Simulation summary

With r2SCAN+U, we obtain for Cr2 O7 Zn2 (C2/c) an elastic shear modulus of 30.0 GPa, an E of 76.4 GPa, a Poisson's ratio of 0.27, a density of 4.14 g/cm3, a bulk modulus (K) of 37.9 GPa and a Ranganathan–Ostoja-Starzewski anisotropy index of 2.6. With HSE06 hybrid DFT, we obtain for a complex of aluminum at the zirconium position and magnesium at the zirconium position (Al_Zr–Mg_Zr) in monoclinic ZrO2 (remark: the host may rearrange around Al_Zr–Mg_Zr(+1); the host may rearrange around Mg_Zr(+1)) an Eb (Al_Zr⁰ + Mg_Zr⁺¹ -> (Al_Zr–Mg_Zr)⁺¹, energy cost of separating the pair) of 1.06 eV. Calculations on Au2 Ca1 Sc1 Si2 (P-6m2) with r2SCAN meta-GGA yield an interband ε2 averaged over 800–2500 nm of 19. With r2SCAN meta-GGA, we obtain for a neutral aluminum vacancy (V_Al) in L21 Pd2ZrAl (Al-rich) a formation energy E_f of 2.54 eV. Calculations on K2 La2 S6 Sn1 (C2/m) with r2SCAN+rVV10 shifted to the HSE06 gap yield a calculated E_onset − Eg of 0.24 eV, an E_onset (direct absorption, α = 10/μm) of 2.77 eV, an optical absorption coefficient for vertical transitions at a wavelength of 589 nm of 0.00 per μm and an ideal solar cell efficiency for a 0.5 μm thick absorber with direct absorption only of 9.6 %. With r2SCAN meta-GGA, we obtain for As2 Nb1 Ti1 (P-3m1) a Ti-site Vzz of -3.21 ×10²¹ V/m², a titanium electric field gradient (EFG) asymmetry parameter of 0.00, an absolute value of eQV_zz/h at the titanium nucleus of 19.2 MHz, a highest NQR transition frequency for Ti of 4.10 MHz, a Nb-site Vzz of -7.67 ×10²¹ V/m² and a niobium electric field gradient (EFG) asymmetry parameter of 0.00. Calculations on Cr2 O11 Ti4 (P-1) with r2SCAN+U yield a heat of formation of -3.00 eV/atom. With r2SCAN meta-GGA, we obtain for Ge7 Zr10 (P-31m) an electron–phonon coupling constant λ of 0.33, a percentage of the electron-phonon coupling constant λ from the three lowest branches of 9 %, a superconducting critical temperature Tc of 0.00 K, an anisotropic superconducting transition temperature of 0.00 K, a renormalized Sommerfeld coefficient γ0(1 + λep) of 24 mJ/(K² mol of formula units) and a total DOS at the Fermi level (both spins) of 0.46 per eV per atom. With r2SCAN+rVV10, we obtain for Au1 La1 Sb1 (P6_3/mmc) an electron occupation of the 5s subshell per antimony atom of 1.6, an occupied Sb 5s band center relative to the Fermi level of -9.96 eV, an electron occupation of the 5p subshell per antimony atom of 3.7 and an occupied Sb 5p band center relative to the Fermi level of -3.09 eV. Calculations on Ba1 Mo2 O12 P3 (R-3c) with r2SCAN+U yield a worst-axis ρ0λ of 325 ×10⁻¹⁶ Ω m² and a spin polarisation of the current of 100 %. Calculations on Sr6TaO8 (Fm-3m) with r2SCAN meta-GGA (remark: may be too low, without LO-TO splitting) yield a maximum phonon frequency of 686 cm-1. Calculations on amorphous 47.7La2O3-34.4SiO2-8.6Al2O3-9.4ZrO2 (mol%) with r2SCAN+rVV10 (remark: a learned potential made the glass) yield a cv (harmonic, 100 K) of 0.185 J/(g K), a cv (harmonic, 150 K) of 0.265 J/(g K), a cv (harmonic, 200 K) of 0.323 J/(g K), a cv (harmonic, 250 K) of 0.366 J/(g K), a cv (harmonic, 300 K) of 0.397 J/(g K) and a cv (harmonic, 400 K) of 0.440 J/(g K). Calculations on pyrochlore La2Hf2O7 with r2SCAN meta-GGA yield an energy above the convex hull of 0.0 meV atom⁻¹, a cohesive energy per atom of 7.53 eV/atom, a density of 7.93 g/cm3 and a formation enthalpy with spin-orbit coupling of -3.846 eV/atom. Experiment gives La2Hf2O7 (Fd-3m) a density of 7.84 g/cm³ (pyrochlore). With rSCAN, we obtain for 2H-TaS2 (P63/mmc) a D(E) averaged from about 0.2 eV below to about 0.2 eV above EF of 0.765 states/eV per atom. Calculations on Ac2 O5 Pt1 Ra1 (P4/mbm) with r2SCAN meta-GGA yield a Ra-site Vzz of -11.1 ×10²¹ V/m², a radium electric field gradient (EFG) asymmetry parameter of 0.00, an Ac-site Vzz of 20.3 ×10²¹ V/m² and an actinium electric field gradient (EFG) asymmetry parameter of 0.19. With MACE-MPA-0 (machine-learned potential), we obtain for Co3 Ni1 (P6_3/mmc) (-2.4% uniaxial strain along [1-100]) a cell volume per atom of 10.8 Å^3/atom.